Computed values

Compound  Symmetry  Functional  Result
Zn$_4$TaSrSb$_4$  P2/m, no. 10  DFT-PBEsol  unit cell volume 223.3 Å³; number of atoms in the cell 10
MoNb$_2$B$_2$  Cmmm, no. 65  DFT-PBE  unit cell volume (10 atoms) 123.7 Å³